Simulation summary

Compound  Space group  Method  Remark  Result
SnGe  Pmma  r2SCAN  -  volume of the conventional unit cell (4 atoms) 115.4 Å³
CsCdCl2Br  P4/mmm  LDA  -  unit cell volume 140.8 Å³; number of atoms in the cell 5
AuI7Sn2  P-1, #2  MACE-MPA-0+D3(BJ) (machine-learned potential)  -  cell volume V 377.1 Å³; number of formula units Z 1
Pd2PtS3  P42/mmc  r2SCAN  -  unit cell volume (Z = 2) 225.7 Å³; volume per atom 18.81 Å³
BaO4Sn2Sr  Pmm2, #25  r2SCAN+D3(BJ)  -  unit cell volume 177.7 Å³; number of formula units Z 1; volume per atom 22.21 Å³
GaScSe4Tl2  P2/m, #10  PET-OMat-S (machine-learned potential)  -  volume of the conventional unit cell (8 atoms) 210.8 Å³; volume per atom 26.35 Å³
In4S4TeSe  C2/m  PET-MAD-S 1.6 (machine-learned potential)  -  cell volume (20 atoms) 518.6 Å³
scheelite-type BaMoO4  -  r2SCAN  -  volume of the unit cell 402.5 Å³; number of formula units Z 4
CdCoO2  P4/mmm, #123  rev-vdW-DF2  -  cell volume V 45.59 Å³; number of atoms in the cell 4; volume per atom 11.40 Å³
PdSn4Y2Zn  P4/mmm, #123  PBEsol  -  volume of the conventional unit cell 174.2 Å³; number of atoms in the cell 8; volume per atom 21.78 Å³
BiS2Sb3Te4  R3m, #160  r2SCAN+D3(BJ)  -  unit cell volume (hexagonal axes, 30 atoms) 899.9 Å³; volume per atom 30.00 Å³
PuOs2  Fd-3m  r2SCAN  doubtful  unit-cell volume (24 atoms) 432.8 Å³
Pb8S2Te5Se  P2/m  r2SCAN  -  unit cell volume 511.7 Å³; number of formula units Z 1
Ag3AuIn4O8  R-3m  r2SCAN  -  unit cell volume (hexagonal axes, 48 atoms) 708.2 Å³
AgPt3  C2/m, #12  PET-OMAD-S (machine-learned potential)  -  cell volume V (8 atoms) 122.5 Å³
Na2NbO6Ta  R3, #146  CHGNet 0.3.0 (machine-learned potential)  -  cell volume V (hexagonal axes) 372.1 Å³; number of atoms in the cell 30; volume per atom 12.40 Å³
BeHg3S4  Amm2, #38  PBEsol  -  unit cell volume 356.1 Å³; number of formula units Z 2; volume per atom 22.25 Å³
AlIn4N5  R3m, #160  optB88-vdW  -  unit cell volume (hexagonal axes) 457.0 Å³; number of atoms in the cell 30; volume per atom 15.23 Å³
MgSc3Se  Cmmm, #65  BEEF-vdW  -  cell volume (Z = 4) 501.4 Å³; volume per atom 25.07 Å³
KTiOSe  Pmm2  PBE  -  conventional cell volume 97.03 Å³; number of atoms in the cell 4
Au2BaLaSn2  P-3m1, #164  r2SCAN  -  unit-cell volume 173.4 Å³; number of formula units Z 1; volume per atom 28.90 Å³
WMoPt2  Pmmm  vdW-DF2  -  cell volume V 67.00 Å³; number of formula units Z 1; volume per atom 16.75 Å³
Nb  -  revPBE  -  conventional cell volume (2 atoms) 36.59 Å³
SbAlO3  R3m  r2SCAN  -  unit-cell volume (hexagonal axes) 170.1 Å³; number of formula units Z 3